Simulation summary

DFT-LDA gives ScOF in Pnma a unit cell volume (12 atoms) of 126.1 Å³.

PET-OMat-S+D3(BJ) (machine-learned potential) gives SrBiVO5 in P-1 a unit cell volume of 252.5 Å³ and a number of formula units Z of 2.

r²SCAN+rVV10 predicts that HgCdS2 in Ibam has a unit cell volume of 386.6 Å³, a number of formula units Z of 4 and a volume per atom of 24.16 Å³.

GGA-PBEsol predicts that SbTlF6 in R-3 has a unit cell volume (hexagonal axes, 24 atoms) of 568.4 Å³.

r²SCAN gives Ag2TiAl in P4mm a unit cell volume (8 atoms) of 133.0 Å³.

PET-OMat-S (machine-learned potential) predicts that ZrGeSi4N8 in Pm has a unit cell volume (14 atoms) of 168.4 Å³.

GGA-PBE predicts that stannic oxide in Fd-3m has a unit cell volume of 710.6 Å³, a number of atoms in the cell of 24 and a volume per atom of 29.61 Å³.

r²SCAN gives BaPbTeO6 in P6322 a unit cell volume (18 atoms) of 299.3 Å³.